DFT results

zinc-blende aluminum antimonide was studied in HSEsol, where its calculated least direct gap equals 2.36 eV, its calculated band gap with spin-orbit coupling equals 1.45 eV, its density equals 4.29 g/cm³ and its energy above competing phases equals -262 meV/atom. Measurements on it find a smallest direct gap of 2.3 eV (300 K), a band gap of 1.58 eV (sphalerite, 300 K, indirect) and a density of 4.26 g/cm³ (cubic, 298 K). Within r2SCAN+rVV10, TiBaS4 (C2/c, monoclinic) is found to have a hole mass (at 3° from a) of 0.57 m_e, a hole mass (at 3° from the normal to the ab plane) of 3.4 m_e and a hole mass (along b) of 6.2 m_e.